{"compound": "MgCd2Te3", "space_group": "Cc", "system": "point defect V(Cd), crystallographic site 4a located at 0.0, 0.25, 0.5", "method": "HSE06 hybrid DFT", "remark": "further charges may be stable", "transition level above valence band (+2/0) [eV]": 0.40, "transition level below conduction band (+2/0) [eV]": 1.75, "transition level above valence band (0/-2) [eV]": 0.77, "transition level below conduction band (0/-2) [eV]": 1.38}
{"compound": "Ag3BeF5", "space_group": "I4/mcm", "method": "r2SCAN meta-GGA", "hole mass (in the ab plane) [m_e]": 1.9}
{"compound": "ZrCuAgIn", "space_group": "F-43m", "method": "r2SCAN meta-GGA", "reflectance (450 nm) [%]": 44, "reflectance (550 nm) [%]": 39, "reflectance (633 nm) [%]": 48, "reflectance (650 nm) [%]": 50}
{"compound": "AlGaS2Te", "space_group": "Pmm2", "method": "r2SCAN meta-GGA", "hole mass (harmonic mean over directions) [m_e]": 1.927}
{"compound": "K2TlUBr8", "space_group": "P2/m", "method": "r²SCAN+U", "hole mass (along b) [m_e]": 1.1, "hole mass (at 5° from [101]) [m_e]": 7.1}
{"compound": "Be2Ti", "space_group": "P6/mmm", "method": "MS-B86bl", "energy of formation [eV per atom]": -0.17}
{"compound": "C12H8N2O6S", "space_group": "Pmn21", "method": "r²SCAN+rVV10", "mean electron mass [electron masses]": 4.20}
{"compound": "LaAg2PuO2Te2", "space_group": "P4mm", "method": "r2SCAN meta-GGA", "distance to the next valence band of its spin [eV]": 0.01}
{"compound": "K4La3BiS8", "space_group": "R-3m", "method": "r²SCAN shifted to the HSE06 gap with spin–orbit coupling", "onset of direct absorption at 1 per μm [eV]": 3.13, "calculated onset above band gap [eV]": 0.18, "onset of direct absorption at 10 per μm [eV]": 3.16, "direct absorption at 589 nm [per μm]": 0.00, "efficiency of an ideal solar cell 0.5 μm thick by direct absorption [%]": 3.0}
{"compound": "LiAgP2", "space_group": "C2/m", "method": "DFT (PBEsol)", "shear modulus (Hill average) [GPa]": 22.03, "Young's modulus (Hill average) [GPa]": 55.74, "Poisson's ratio (Hill average)": 0.265, "longitudinal speed of sound in a polycrystal [km/s]": 4.136, "transverse speed of sound in a polycrystal [km/s]": 2.339, "elastic Debye temperature [K]": 294.3}
{"compound": "SrPt2In2", "space_group": "C2/m", "method": "r2SCAN meta-GGA", "shear modulus [GPa]": 26.0, "Young's modulus [GPa]": 69.8, "Poisson ratio": 0.34, "density [g/cm³]": 9.83, "hydrostatic bulk modulus [GPa]": 72.0, "universal anisotropy index": 0.81}
{"compound": "Sr6GeO8", "space_group": "Fm-3m", "method": "r2SCAN meta-GGA", "lowest optical phonon at the zone centre (negative if imaginary) [cm⁻¹]": 74.17, "mean lattice thermal conductivity at 300 K [W/(m K)]": 4.644, "mean lattice thermal conductivity at 300 K with a single isotope of each element [W/(m K)]": 4.656}